[DFT (r2SCAN)] PtLa2LiO6 (P21/c): principal EFG component V_zz at the Li site = -0.05 ×10²¹ V/m², EFG asymmetry (Li) = 0.75, unsigned quadrupole coupling constant (QCC) of Li = 0.048 MHz, Li NQR frequency ν_NQR (highest line) = 0.026 MHz, principal EFG component V_zz at the La site = -9.30 ×10²¹ V/m², EFG asymmetry (La) = 0.70
[DFT (LDA)] In4PdY5(110) slab (P4/mmm), 7.4 Å film: D(E) averaged from about 0.2 eV below to about 0.2 eV above E_F = 0.995 states/eV per atom
[r2SCAN, quasi-harmonic to first order] V6ScGe6 (P6/mmm): direction-averaged linear expansion coefficient α_L(300 K) computed with the r2SCAN functional = 10.9 ppm/°C, average linear thermal expansion coefficient from 300 to 1000 K calculated with r2SCAN = 11.7 ppm/°C, average Grüneisen parameter at 300 K (r2SCAN) = 1.96, r2SCAN thermal pressure coefficient at 300 K = 4.93 MPa/K
[r2SCAN shifted to the HSE06 gap] Sr2SmCu2GaO7 (Ima2): static index of refraction (electronic only) = 2.12, electronic contribution to the dielectric constant = 4.48, 589 nm refractive index = 2.24, long-wavelength Δn = 0.310, Δn(589 nm) = 0.439, Abbe number (ν_d) = 9.6
[r2SCAN+U+rVV10] TiLiK2Br6 (P21/c): Ti–Br nearest-neighbor distance = 2.58 Å, Li–Br nearest-neighbor distance = 2.72 Å, K–Br nearest-neighbor distance = 3.24 Å
[DFT (r2SCAN)] Pt2CaBa3O9 (C2/c): Ba 5d partial density of states at the Fermi level per eV per Ba atom = 0.083, Ca 3d partial density of states at the Fermi level per eV per Ca atom = 0.036, Pt 5d partial density of states at the Fermi level per eV per Pt atom = 1.25, O 2p partial density of states at the Fermi level per eV per O atom = 0.41
[DFT (r2SCAN)] Sc2MgZr (R3m): maximum ρλ over the transport axes = 71.2 ×10⁻¹⁶ Ω m², degree of spin polarization of the current = 7 %
[r2SCAN+rVV10 shifted to the HSE06 gap] ordered Rb0.5K0.5SrBi (P4mm): n_o(589 nm) = 3.25, index of refraction along c at a wavelength of 589 nm = 3.31